Calculations on a Ce-on-Hf substitution (Ce_Hf) in O0.6364La0.1818Hf0.1818 glass with DFT-HSE06 (remark: this method failed its lab check; a learned potential made the glass) yield a standard deviation over sites of the transition level above valence band (+1/0) of 0.19 eV and a standard deviation over sites of the transition level above valence band (0/-1) of 0.47 eV. With DFT-PBEsol, we obtain for LuInSe2 [R3m] (+1% biaxial strain in the (0001) plane) a lowest optical phonon at the zone centre (negative if imaginary) of 45.19 cm⁻¹. Calculations on ordered Sr0.2Ca0.8S [C2/m] (calculated at 300 K) with DFT-r2SCAN yield a lattice thermal conductivity (a) of 8.5 W/(m K), a lattice thermal conductivity (b) of 12 W/(m K) and a lattice thermal conductivity (c) of 8.3 W/(m K). Calculations on C18H4F4N4S4 [P-1] (at 1.5 GPa) with HSE06+D3 (remark: doubtful) yield a mean electron effective mass of 1.80 electron masses. With r²SCAN shifted to the HSE06 gap + SOC, we obtain for Cs2TlAl3F12 [R-3m] a refractive index at long wavelengths of 1.52, an electronic permittivity of 2.32, a refractive index at 589 nm of 1.54, a birefringence at long wavelengths of 0.002, a birefringence at 589 nm of 0.003 and a Abbe number of 57. With r²SCAN+D3(BJ)-ATM, we obtain for AgTlI4 [I-4] (under 3 GPa) a calculated band gap of 0.73 eV. Calculations on LaPtAu [Pmma] with DFT-r2SCAN yield a colour CIELAB (L*) of 71, a colour CIELAB (a*) of 5, a colour CIELAB (b*) of -1 and a colour CIELAB (C*) of 5. Calculations on LaYMo2Si2C [Cm] with DFT-r2SCAN yield a volume of 18.6 Å³ per atom. With PET-OMat-S (machine-learned potential), we obtain for A15 V3Ge [Pm-3n] (remark: without LO-TO splitting) a highest zone-center phonon frequency of 253 cm⁻¹. With r²SCAN with HSE06 band edges, we obtain for an interstitial H atom (H_i) in scheelite-type KTcO4 a zero phonon line (hole capture at charge 0) of 3.25 eV, a relaxation energy (hole capture at charge 0) of 0.92 eV, a mean phonon energy (hole capture at charge 0) of 70 meV, a lower bound on the Huang Rhys factor (hole capture at charge 0) of 13.1 and an emission peak if radiative (hole capture at charge 0) of 2.33 eV. Calculations on AlSnO(BO3) [Pnma] with DFT-r2SCAN yield a field gradient Vzz (B) of 2.54 ×10²¹ V/m², a field gradient's asymmetry (B) of 0.14, a quadrupole coupling size (B) of 2.50 MHz and a highest NQR line (B) of 1.25 MHz. With DFT-r2SCAN, we obtain for RbSn [I41/acd] a mean Bader charge (Rb) of 0.73 e and a mean Bader charge (Sn) of -0.73 e. Calculations on Rb2CN2 [C2/m] with DFT-HSE06 yield a mean distance from the Rb site to its 6 nearest neighbours of 3.053 Å. Calculations on ScPd2 [Fddd] with DFT-PBEsol yield a density of states within about 0.2 eV of the Fermi level of 0.477 states/eV per atom, a Drude plasma energy (mean over directions) of 3.659 eV and a resistivity times mean free path, ρλ (mean over directions) of 18.53 10⁻¹⁶ Ω m². Calculations on Hf2ZrPt4Sb4 [I-42m] with DFT-r2SCAN yield an electron mass (in the ab plane) of 0.75 m_e and an electron mass (along c) of 0.97 m_e. With r²SCAN+rVV10, we obtain for AlSb(110) covered by TmAu(110) a shortest distance across of 2.57 Å and an interface dipole of -0.839 eV.